| Crystal | Space group | Method | Result |
|---|---|---|---|
| In2HgCdF10 | P-1 | SevenNet-0 (machine-learned potential) | cell volume 236.5 Å³; number of atoms in the cell 14; volume per atom 16.89 Å³ |
| TaZrBa2O6 | P4/mmm | PBEsol | cell volume (Z = 1) 140.9 Å³ |
| AlCaSi2 | P-3m1 | r2SCANh | cell volume (8 atoms) 168.5 Å³ |
| FrSc5Te8 | C2/m | r2SCAN+rVV10 | cell volume (28 atoms) 892.1 Å³ |
| NaMgIn2Br5 | Cmc21 | r2SCAN+rVV10 | cell volume 1088 Å³; number of atoms in the cell 36 |
| C14 Mg2Sr | P63/mmc | r2SCAN | cell volume (Z = 4) 376.9 Å³ |
| TiNa2Cs2Te4 | C222 | r2SCAN+rVV10 | cell volume (18 atoms) 744.1 Å³; volume per atom 41.34 Å³ |
| Y2BaF8 | C2/m | r2SCAN | cell volume 308.0 Å³; number of atoms in the cell 22 |
| AgCo | P4/mmm | MACE-MPA-0 (machine-learned potential) | cell volume 29.14 Å³; number of atoms in the cell 2 |
| Mn2Sc Laves phase | - | PBEsol | cell volume (Z = 4) 160.6 Å³ |
| WRuAl | Cmcm | r2SCAN | cell volume (12 atoms) 171.7 Å³ |
| In5Gd3O12 | P-6m2 | r2SCAN | cell volume 293.0 Å³; number of formula units Z 1 |
| Ga3AlN4 | Pm | PBEsol | cell volume 89.09 Å³; number of formula units Z 1; volume per atom 11.14 Å³ |
| BP | P63/mmc | PBE | cell volume (Z = 2) 79.64 Å³ |
| Cd2AuNi | R3m | PBEsol | cell volume (hexagonal axes, Z = 3) 201.5 Å³ |
| AgY2Ge2 | P4/mbm | r2SCAN | cell volume (10 atoms) 217.0 Å³ |